Simulation summary

At the PBEsol level, La3ScO6 (space group Amm2) shows a unit cell volume of 306.7 Å³ and a number of formula units Z of 2.

At the r2SCAN+U level, scheelite-type gadolinium vanadate shows a cell volume of 292.6 Å³ and a number of formula units Z of 4.

At the PBEsol+SOC level, rubidium (space group Im-3m) shows a unit cell volume (2 atoms) of 172.4 Å³.

According to r²SCAN, CsLi5S3 (space group P4/mmm) has a conventional cell volume (Z = 1) of 173.8 Å³.

At the r2SCAN+U level, Cu3VO5 (space group P2/m) shows a cell volume (72 atoms) of 749.5 Å³ and a volume per atom of 10.41 Å³.

According to r2SCAN+rVV10, YAlS3 (space group Ama2) has a conventional cell volume (Z = 4) of 506.8 Å³ and a volume per atom of 25.34 Å³.

At the WC level, TaMoCuPt (space group Pmmm) shows a unit cell volume of 59.08 Å³, a number of atoms in the cell of 4 and a volume per atom of 14.77 Å³.

According to r2SCAN+U, Cu2TaNb3O11 (space group C2/c) has a volume of the unit cell (68 atoms) of 841.8 Å³ and a volume per atom of 12.38 Å³.

At the r2SCAN+rVV10 level, Au4S (space group P-43m) shows a unit cell volume of 98.85 Å³ and a number of atoms in the cell of 5.

According to BEEF-vdW, Ag2InSnSb2 (space group R3m) has a unit cell volume (hexagonal axes, Z = 3) of 493.0 Å³ and a volume per atom of 27.39 Å³.

At the HSE06 level, lithium cobalt phosphate (space group Pnma) shows a conventional cell volume (28 atoms) of 284.5 Å³.

According to GFN1-xTB (tight binding), spinel LiTi2O4 has a unit cell volume of 449.7 Å³ and a number of atoms in the cell of 56.

According to r²SCAN, CaAgF4 (space group I4/mcm) has a unit-cell volume (24 atoms) of 330.0 Å³.

According to r2SCAN+rVV10, TaCo4Ga3 (space group I4/mmm) has a unit cell volume (Z = 2) of 194.8 Å³.

According to r²SCAN, Cd2InN (space group P63/mmc) has a volume of the unit cell (8 atoms) of 152.6 Å³.

At the WC level, YZn5 (space group P6/mmm) shows a volume of the unit cell of 96.53 Å³ and a number of formula units Z of 1.

At the r²SCAN level, Pd2AuIn4Ga2 (space group C2/m) shows a cell volume V of 739.4 Å³ and a number of formula units Z of 4.

At the MACE-MPA-0 (machine-learned potential) level, BaCa2PbO (space group P4/mmm) shows a unit cell volume (Z = 1) of 137.1 Å³.

According to PBE, Ta4AlC3 (space group P63/mmc) has a conventional cell volume (16 atoms) of 206.7 Å³.

At the MACE-MPA-0+D3(BJ) (machine-learned potential) level, Lu2SO2 (space group Ima2) shows a cell volume V of 321.4 Å³ and a number of formula units Z of 4.

According to PET-OMat-S (machine-learned potential), Cu2AuSn (space group Fm-3m) has a unit cell volume of 259.9 Å³ and a number of formula units Z of 4.

At the r²SCAN level, RaAg2Au4 (space group C2/m) shows a unit cell volume of 3545 Å³ and a number of atoms in the cell of 154.

According to SevenNet-0 (machine-learned potential), Nb2IrRh (space group P4/mmm) has a volume of the conventional unit cell (4 atoms) of 64.63 Å³.

According to r²SCAN, La4NiRh3 (space group Pmm2) has a volume of the unit cell (Z = 1) of 187.7 Å³.

At the WC level, SrWF6 (space group Fm-3m) shows a cell volume of 663.7 Å³ and a number of formula units Z of 4.

At the r²SCAN level, Li2In3Ge3 (space group Imm2) shows a unit cell volume (16 atoms) of 367.8 Å³ and a volume per atom of 22.99 Å³.

At the PBEsol level, MnCuPtAu (space group Pmmm) shows a unit cell volume of 57.03 Å³, a number of formula units Z of 1 and a volume per atom of 14.26 Å³.

At the r2SCAN+rVV10 level, ordered Zr0.5Ti0.5NiH3 (space group Amm2) shows a unit-cell volume (20 atoms) of 145.6 Å³ and a volume per atom of 7.280 Å³.

According to LDA, Mn2FeRuNi2Ga2 (space group P-4m2) has a unit cell volume (Z = 1) of 92.31 Å³.

According to BEEF-vdW, dry ice (carbon dioxide) has a unit cell volume (Z = 4) of 193.0 Å³ and a volume per atom of 16.09 Å³.

According to r2SCAN+rVV10, ThTe2At2 (space group C2/m) has a cell volume (20 atoms) of 841.8 Å³.

At the PET-MAD-S 1.6 (machine-learned potential) level, Cu2GeSSe2 (space group Imm2) shows a cell volume V of 245.8 Å³ and a number of formula units Z of 2.